1. film of AlN (10-10) (P63mc) on HfN (100) (Fm-3m): r²SCAN+rVV10 (remark: this method missed its lab check) static dielectric constant ε⊥ of the film perpendicular to its plane 7.89
2. film of HfO2 (011) (Pbca) on WC (11-20) (P-6m2): r²SCAN+rVV10 (remark: this method missed its lab check) static dielectric constant ε⊥ of the film perpendicular to its plane 20.1